According to GGA-PBEsol, Ti2NaCl6 in P-31m (remark: doubtful: it relaxed to a cell whose proportions differ from the given one's by over 8%) has a total spin moment of 3.00 μB/formula unit. At the r²SCAN level, AlLa3Ge in Fmmm shows a total spin moment of 0.00 μB/formula unit. According to r2SCAN+rVV10, Ge3As2Se3 in P-1 has a total spin moment of 0.00 μB/formula unit. At the DFT-LDA level, zircon VGdO4 (remark: in its own antiferromagnetic order) shows a total spin moment of 0.00 μB/formula unit. According to GGA-PBEsol, L11 CuNi (remark: doubtful) has a total spin moment of 0.17 μB/formula unit. According to r2SCAN+U, VMg14CaO16 in P4/mmm has a total spin moment of 0.00 μB/formula unit. According to r²SCAN, InCuTeS in I212121 has a total spin moment of 0.00 μB/formula unit. According to r2SCAN+U, Zr2FeAgF11 in C2/m has a total spin moment of 0.00 μB/formula unit. According to r2SCANh, SnCd3Mg8S12 in P1 has a total spin moment of 0.00 μB/formula unit. At the revPBE level, Mn6GaSn in P-6m2 shows a total spin moment of 9.30 μB/formula unit. At the HSE level, β-Mg2P2O7 in C2/m shows a total spin moment of 0.00 μB/formula unit. According to r²SCAN, LiInC2 in R-3m has a total spin moment of 0.00 μB/formula unit. According to r²SCAN, Al5Mn6Ti in Immm has a total spin moment of 18.23 μB/formula unit. According to r2SCAN+rVV10, NbO2I in Pnma has a total spin moment of 0.00 μB/formula unit. According to r²SCAN, Al6Mn4Ni5Ge3O24 in Cm has a total spin moment of 10.00 μB/formula unit. At the HSE level, AuBaI3 in P4/nmm shows a total spin moment of 0.00 μB/formula unit. At the r²SCAN level, Al2Rh4MnMg in P4/mmm shows a total spin moment of 0.00 μB/formula unit. According to DFT-LDA, Ir4Fe5 in I4/mmm (remark: not the ground state) has a total spin moment of 9.91 μB/formula unit. According to HSE, Al2Y4O9 in P21/c has a total spin moment of 0.00 μB/formula unit. According to GGA-PBEsol, Gd2SeS in R-3m has a total spin moment of 0.00 μB/formula unit. At the r2SCAN+rVV10 level, AlSrSi5O2N7 in P1 shows a total spin moment of 0.00 μB/formula unit. At the r²SCAN level, Sr2Ti6O11N2 in C2/m shows a total spin moment of 0.00 μB/formula unit. According to r²SCAN, UBaNa2OS4 in Pm has a total spin moment of 0.00 μB/formula unit. At the GGA-PBEsol level, Ru3O4 in Fd-3m (remark: other calculations of this phase find no net moment) shows a total spin moment of 0.53 μB/formula unit. According to r²SCAN, MnGe2 in C2/m has a total spin moment of 0.00 μB/formula unit. At the r²SCAN level, Ti4GaSn in P-6m2 shows a total spin moment of 0.86 μB/formula unit. According to r²SCAN, V4MnCs2O13 in I4mm (remark: another spin order may be lower) has a total spin moment of 3.0 μB/formula unit. According to r2SCAN+rVV10, Np2BiRb3Te6 in C2/m has a total spin moment of 0.00 μB/formula unit. At the r²SCAN level, LaPd2Al3 in P6/mmm shows a total spin moment of 0.00 μB/formula unit. According to r2SCAN+rVV10, CeLi2Cl6 in P-31m has a total spin moment of 0.00 μB/formula unit. According to HSE12, Ni4Pd6RuFe in C2/m (remark: another spin order may be lower) has a total spin moment of 12.03 μB/formula unit. At the r2SCAN+U+rVV10 level, Sr3Fe2O5Br2 in I4/mmm shows a total spin moment of 0.00 μB/formula unit.